[N12-SX] Mg4SnGeO8 in #8 (remark: doubtful: it includes the strain energy of another functional's geometry): Mg2GeO4–Mg2SnO4 mixing energy (Cmc21 endmembers as reference) = 10.56 meV/atom